r²SCAN gives cubic CaScAgSn (space group F-43m) an energy above the convex hull of 104 meV atom⁻¹, an E_coh of 3.55 eV/atom, a density of states at the Fermi level of 0.53 per eV per atom, a bare linear specific-heat coefficient γb of 4.96 mJ/(mol K²), a density of 5.50 g cm⁻³ and a formation enthalpy with spin-orbit coupling of -0.493 eV/atom.
r²SCAN predicts that tetragonal Y3NiPd2 (space group P4/mmm) has an energy above the convex hull of 46 meV atom⁻¹, an E_coh of 4.89 eV/atom, a density of states at the Fermi level of 0.61 per eV per atom, a bare linear specific-heat coefficient γb of 8.70 mJ/(mol K²) and a density of 7.21 g cm⁻³.
r²SCAN predicts that Zr4SiC2As (space group P-6m2) has an energy above the convex hull of 100 meV atom⁻¹, an E_coh of 6.67 eV/atom, a density of states at the Fermi level of 0.38 per eV per atom, a bare linear specific-heat coefficient γb of 7.20 mJ/(mol K²) and a density of 6.24 g cm⁻³.
r²SCAN predicts that triclinic Nb4CoRh5 (space group P-1) has an energy above the convex hull of 52 meV atom⁻¹, an E_coh of 6.15 eV/atom, a density of states at the Fermi level of 0.72 per eV per atom, a bare linear specific-heat coefficient γb of 16.9 mJ/(mol K²) and a density of 10.46 g cm⁻³.
r²SCAN+rVV10 gives trigonal Sb2S (space group P-3m1) an energy above the convex hull of 66 meV atom⁻¹, an E_coh of 3.00 eV/atom, a density of states at the Fermi level of 0.04 per eV per atom, a bare linear specific-heat coefficient γb of 0.30 mJ/(mol K²), a density of 5.57 g cm⁻³ and a formation enthalpy with spin-orbit coupling of -0.106 eV/atom.
r²SCAN gives orthorhombic Mg2RhB6 (space group Pbam) an energy above the convex hull of 0.0 meV atom⁻¹, an E_coh of 5.41 eV/atom, a density of states at the Fermi level of 0.07 per eV per atom, a bare linear specific-heat coefficient γb of 1.44 mJ/(mol K²) and a density of 4.28 g cm⁻³.
r²SCAN+rVV10 gives InBi2 (space group I4/mmm) an energy above the convex hull of 136 meV atom⁻¹, an E_coh of 2.47 eV/atom, a density of states at the Fermi level of 0.42 per eV per atom, a bare linear specific-heat coefficient γb of 3.00 mJ/(mol K²), a density of 9.72 g cm⁻³ and a formation enthalpy with spin-orbit coupling of 0.098 eV/atom.
r²SCAN predicts that orthorhombic BaCoAl4 (space group Pmma) has an energy above the convex hull of 60 meV atom⁻¹, an E_coh of 3.86 eV/atom, a density of states at the Fermi level of 0.44 per eV per atom, a bare linear specific-heat coefficient γb of 6.18 mJ/(mol K²) and a density of 4.10 g cm⁻³.
r²SCAN gives cubic Mn22AlC6 (space group Fm-3m) an energy above the convex hull of 88 meV atom⁻¹, an E_coh of 4.16 eV/atom, a density of states at the Fermi level of 0.61 per eV per atom, a bare linear specific-heat coefficient γb of 42.0 mJ/(mol K²) and a density of 7.07 g cm⁻³.
r²SCAN predicts that MgNiAl2 (space group Pnma) has an energy above the convex hull of 22 meV atom⁻¹, an E_coh of 3.77 eV/atom, a density of states at the Fermi level of 0.22 per eV per atom, a bare linear specific-heat coefficient γb of 2.04 mJ/(mol K²) and a density of 3.68 g cm⁻³.
r²SCAN gives TlBa4Bi3O12 (space group C2/m) an energy above the convex hull of 0.0 meV atom⁻¹, an E_coh of 4.49 eV/atom, a density of states at the Fermi level of 0.08 per eV per atom, a bare linear specific-heat coefficient γb of 3.8 mJ/(mol K²), a density of 8.06 g cm⁻³ and a formation enthalpy with spin-orbit coupling of -1.860 eV/atom.
r²SCAN gives monoclinic Mg4IrBi (space group C2/c) an energy above the convex hull of 71 meV atom⁻¹, an E_coh of 2.98 eV/atom, a density of states at the Fermi level of 0.38 per eV per atom, a bare linear specific-heat coefficient γb of 5.34 mJ/(mol K²), a density of 5.63 g cm⁻³ and a formation enthalpy with spin-orbit coupling of -0.258 eV/atom.
r²SCAN predicts that Sr6Ag2Al (space group Fmmm) has an energy above the convex hull of 40 meV atom⁻¹, an E_coh of 2.38 eV/atom, a density of states at the Fermi level of 0.69 per eV per atom, a bare linear specific-heat coefficient γb of 14.58 mJ/(mol K²) and a density of 3.70 g cm⁻³.
r²SCAN gives Gd2Pt3InGa4 (space group Cmc21) an energy above the convex hull of 0.0 meV atom⁻¹, an E_coh of 4.84 eV/atom, a density of states at the Fermi level of 0.42 per eV per atom, a bare linear specific-heat coefficient γb of 9.9 mJ/(mol K²), a density of 11.46 g cm⁻³ and a formation enthalpy with spin-orbit coupling of -0.945 eV/atom.
r²SCAN predicts that cubic Mn2Co21B6 (space group Fm-3m) has an energy above the convex hull of 44 meV atom⁻¹, an E_coh of 5.04 eV/atom, a density of states at the Fermi level of 0.87 per eV per atom, a bare linear specific-heat coefficient γb of 59.7 mJ/(mol K²) and a density of 8.31 g cm⁻³.
r²SCAN gives trigonal Rb3AgHg2F9 (space group P-3m1) an energy above the convex hull of 21 meV atom⁻¹, an E_coh of 3.05 eV/atom, a density of states at the Fermi level of 0.13 per eV per atom, a bare linear specific-heat coefficient γb of 4.7 mJ/(mol K²), a density of 5.77 g cm⁻³ and a formation enthalpy with spin-orbit coupling of -2.112 eV/atom.
r²SCAN predicts that cubic NbCo4Au (space group F-43m) has an energy above the convex hull of 22 meV atom⁻¹, an E_coh of 4.83 eV/atom, a density of states at the Fermi level of 0.97 per eV per atom, a bare linear specific-heat coefficient γb of 13.74 mJ/(mol K²), a density of 11.31 g cm⁻³ and a formation enthalpy with spin-orbit coupling of -0.054 eV/atom.
When ThSi2 (P6/mmm) is measured, the density is 7.828 g/cm³ (hexagonal, X-ray) and the formation enthalpy is -174.1 kJ/mol (hexagonal, 298 K). r²SCAN predicts that ThSi2 (space group P6/mmm) has an energy above the convex hull of 0.0 meV atom⁻¹, an E_coh of 5.72 eV/atom, a density of states at the Fermi level of 0.43 per eV per atom, a bare linear specific-heat coefficient γb of 3.03 mJ/(mol K²), a density of 7.81 g cm⁻³ and a formation enthalpy with spin-orbit coupling of -0.626 eV/atom.
r²SCAN predicts that orthorhombic La3Cu2Al2 (space group Immm) has an energy above the convex hull of 79 meV atom⁻¹, an E_coh of 4.09 eV/atom, a density of states at the Fermi level of 0.70 per eV per atom, a bare linear specific-heat coefficient γb of 11.55 mJ/(mol K²) and a density of 5.69 g cm⁻³.
r²SCAN+U gives monoclinic Li3Cu4CrO8 (space group C2/m) an energy above the convex hull of 92 meV atom⁻¹, a density of states at the Fermi level of 0.21 per eV per atom, a bare linear specific-heat coefficient γb of 8.0 mJ/(mol K²) and a density of 5.17 g cm⁻³.
r²SCAN predicts that cubic Ta2VRu (space group Fm-3m) has an energy above the convex hull of 33 meV atom⁻¹, an E_coh of 7.04 eV/atom, a density of states at the Fermi level of 0.47 per eV per atom, a bare linear specific-heat coefficient γb of 4.44 mJ/(mol K²), a density of 13.67 g cm⁻³ and a formation enthalpy with spin-orbit coupling of -0.332 eV/atom.
r²SCAN predicts that orthorhombic Ba3Au3Zn2 (space group Cmcm) has an energy above the convex hull of 26 meV atom⁻¹, an E_coh of 3.03 eV/atom, a density of states at the Fermi level of 0.67 per eV per atom, a bare linear specific-heat coefficient γb of 12.64 mJ/(mol K²), a density of 7.95 g cm⁻³ and a formation enthalpy with spin-orbit coupling of -0.617 eV/atom.
r²SCAN predicts that SrZn3Al (space group I4mm) has an energy above the convex hull of 44 meV atom⁻¹, an E_coh of 2.21 eV/atom, a density of states at the Fermi level of 0.43 per eV per atom, a bare linear specific-heat coefficient γb of 5.10 mJ/(mol K²) and a density of 5.02 g cm⁻³.
r²SCAN gives CaMgZnIn (space group F-43m) an energy above the convex hull of 80 meV atom⁻¹, an E_coh of 2.21 eV/atom, a density of states at the Fermi level of 0.26 per eV per atom, a bare linear specific-heat coefficient γb of 2.48 mJ/(mol K²) and a density of 4.48 g cm⁻³.
r²SCAN gives Y5RhZn4 (space group P4/mmm) an energy above the convex hull of 11 meV atom⁻¹, an E_coh of 3.68 eV/atom, a density of states at the Fermi level of 0.76 per eV per atom, a bare linear specific-heat coefficient γb of 18.0 mJ/(mol K²) and a density of 6.09 g cm⁻³.
r²SCAN predicts that tetragonal Ca2Pt4AgSb3 (space group P-4m2) has an energy above the convex hull of 72 meV atom⁻¹, an E_coh of 4.46 eV/atom, a density of states at the Fermi level of 0.38 per eV per atom, a bare linear specific-heat coefficient γb of 9.0 mJ/(mol K²), a density of 10.09 g cm⁻³ and a formation enthalpy with spin-orbit coupling of -0.688 eV/atom.
r²SCAN predicts that tetragonal ScMn12 (space group I-4m2) has an energy above the convex hull of 33 meV atom⁻¹, an E_coh of 3.29 eV/atom, a density of states at the Fermi level of 0.34 per eV per atom, a bare linear specific-heat coefficient γb of 10.5 mJ/(mol K²) and a density of 5.85 g cm⁻³.
r²SCAN gives monoclinic RbCoNbS3 (space group P2_1/m) an energy above the convex hull of 30 meV atom⁻¹, an E_coh of 4.60 eV/atom, a density of states at the Fermi level of 0.08 per eV per atom, a bare linear specific-heat coefficient γb of 1.14 mJ/(mol K²) and a density of 4.25 g cm⁻³.
r²SCAN+U predicts that monoclinic Ti10O13 (space group C2/m) has an energy above the convex hull of 40 meV atom⁻¹, a density of states at the Fermi level of 0.09 per eV per atom, a bare linear specific-heat coefficient γb of 4.8 mJ/(mol K²) and a density of 4.73 g cm⁻³.
r²SCAN predicts that orthorhombic CeNiGa2 (space group Cmmm) has an energy above the convex hull of 0.0 meV atom⁻¹, an E_coh of 4.22 eV/atom, a density of states at the Fermi level of 0.79 per eV per atom, a bare linear specific-heat coefficient γb of 7.44 mJ/(mol K²) and a density of 7.41 g cm⁻³.
r²SCAN gives orthorhombic Ca2Al (space group Pnma) an energy above the convex hull of 36 meV atom⁻¹, an E_coh of 2.76 eV/atom, a density of states at the Fermi level of 0.74 per eV per atom, a bare linear specific-heat coefficient γb of 5.22 mJ/(mol K²) and a density of 1.94 g cm⁻³.
r²SCAN+rVV10 predicts that rhombohedral Cs4ThNp3Se8 (space group R-3m) has an energy above the convex hull of 0.0 meV atom⁻¹, an E_coh of 4.67 eV/atom, a density of states at the Fermi level of 0.34 per eV per atom, a bare linear specific-heat coefficient γb of 12.8 mJ/(mol K²), a density of 6.48 g cm⁻³ and a formation enthalpy with spin-orbit coupling of -1.732 eV/atom.